DFT results

At the r²SCAN level, NaBa4SiS4 [I-4] shows a cell volume of 2659 Å³, a number of atoms in the cell of 80 and a volume per atom of 33.24 Å³. At the r2SCAN+SOC level, Hf3ZrCN3 [Pm-3m] shows a volume of the conventional unit cell (8 atoms) of 95.28 Å³. At the PET-MAD-S 1.6 (machine-learned potential) level, Zn2Hg2SSe3 [P3m1] shows a conventional cell volume of 201.6 Å³ and a number of formula units Z of 1. At the rev-vdW-DF2 level, AlB3P4 [Imm2] shows a cell volume (Z = 4) of 526.3 Å³. At the rVV10 level, hexagonal GaS shows a volume of the conventional unit cell (Z = 4) of 179.5 Å³. According to r²SCAN, V5Ru [Cmmm] has a conventional cell volume (Z = 2) of 158.5 Å³ and a volume per atom of 13.21 Å³. At the vdW-DF3-opt2 level, PbGe3Se4 [P-6m2] shows a unit-cell volume of 192.3 Å³, a number of atoms in the cell of 8 and a volume per atom of 24.04 Å³. According to r²SCAN, PbTcO3 [Fd-3m] has a unit cell volume of 1116 Å³ and a number of formula units Z of 16. At the HSE level, InGaAl5P7 [R3m] shows a conventional cell volume (hexagonal axes) of 890.3 Å³ and a number of atoms in the cell of 42. According to r²SCAN, Sr3AsSb [Pmmn] has a volume of the unit cell of 357.6 Å³ and a number of formula units Z of 2. At the r²SCAN level, MgSc2O4 [Fd-3m] shows a volume of the conventional unit cell (Z = 8) of 672.2 Å³ and a volume per atom of 12.00 Å³. According to r²SCAN, ScRuP [P-62m] has a volume of the conventional unit cell (Z = 3) of 134.0 Å³.